LiNaKAs [P63mc, No. 186] | r2SCAN | net moment: 0.00 μB/formula unit